Sc3Ru2Ni in P4/mmm by vdW-DF3-opt1 → unit-cell volume (6 atoms) 94.23 Å³